Simulation summary

filled skutterudite LaFe4Sb12 by DFT-PBE -> E_f -0.21 eV atom⁻¹
TiNb4C4 [I4/m, tetragonal] by vdW-DF-C09 (remark: doubtful: it includes the strain energy of another functional's geometry) -> E_f -0.75 eV atom⁻¹